{"compound": "CsGaSe2-mC16", "space_group": "C2/c", "method": "an independent-particle absorption spectrum (r2SCAN+rVV10, shifted to HSE06's gap)", "birefringence at a wavelength of 589 nm": 0.151, "n(589 nm)": 2.22, "calculated absorption onset offset E_onset − Eg [eV]": 0.21}
{"compound": "Si6ICl2", "space_group": "C2/m", "method": "an independent-particle absorption spectrum (r2SCAN+rVV10, shifted to HSE06's gap)", "birefringence at a wavelength of 589 nm": 0.209, "n(589 nm)": 2.92, "calculated absorption onset offset E_onset − Eg [eV]": 0.79}
{"compound": "tetragonal Ba3Zr2O7", "space_group": "#139", "method": "an independent-particle absorption spectrum (r2SCAN, shifted to HSE06's gap)", "birefringence at a wavelength of 589 nm": 0.033, "n(589 nm)": 2.04, "calculated absorption onset offset E_onset − Eg [eV]": 0.50}
{"compound": "tetragonal Sr3LaSbTe3", "space_group": "#123", "method": "an independent-particle absorption spectrum (r2SCAN+rVV10, shifted to HSE06's gap)", "birefringence at a wavelength of 589 nm": 0.096, "n(589 nm)": 3.07, "calculated absorption onset offset E_onset − Eg [eV]": 0.01}
{"compound": "KZnP", "space_group": "P63/mmc", "method": "an independent-particle absorption spectrum (r2SCAN+rVV10, shifted to HSE06's gap)", "birefringence at a wavelength of 589 nm": 0.935, "n(589 nm)": 2.97, "calculated absorption onset offset E_onset − Eg [eV]": 0.05}
{"compound": "TcO3F", "space_group": "P-421m", "method": "an independent-particle absorption spectrum (r2SCAN+rVV10, shifted to HSE06's gap)", "birefringence at a wavelength of 589 nm": 0.137, "n(589 nm)": 2.37, "calculated absorption onset offset E_onset − Eg [eV]": 0.36}
{"compound": "cubic ThTiBr8", "space_group": "#215", "method": "an independent-particle absorption spectrum (r2SCAN+rVV10, shifted to HSE06's gap)", "birefringence at a wavelength of 589 nm": 0.000, "n(589 nm)": 1.86, "calculated absorption onset offset E_onset − Eg [eV]": 0.02}
{"compound": "monoclinic TiNbSbO6", "space_group": "#14", "method": "an independent-particle absorption spectrum (r2SCAN, shifted to HSE06's gap)", "birefringence at a wavelength of 589 nm": 0.129, "n(589 nm)": 2.46, "calculated absorption onset offset E_onset − Eg [eV]": 0.22}